Computed values

| Formula | Symmetry | Method | Result |
|---|---|---|---|
| Zr₄Fe₂N (zirconium iron nitride) | Fd3̄m, #227 | r²SCAN | unit-cell volume (Z = 16) 1840 Å³ |
| Bi2CdSnO6 | R3 | r²SCAN | volume of the conventional unit cell (hexagonal axes) 437.1 Å³; number of formula units Z 3 |
| RbTaS₃ (rubidium tantalum sulfide) | P6₃mc, #186 | HSEsol | cell volume (10 atoms) 258.9 Å³ |
| TaV₂Ge₆ (tantalum vanadium germanide) | C222, #21 | PET-OMat-S (machine-learned potential) | unit cell volume 277.6 Å³; number of atoms in the cell 18 |